Within r²SCAN, Hg4Mg3Se2Te5 (R3m) is found to have a unit-cell volume (hexagonal axes, 42 atoms) of 1378 Å³.

Within GGA-PBE, PZT 50/50 (I4mm) is found to have a unit-cell volume of 283.3 Å³ and a number of atoms in the cell of 20.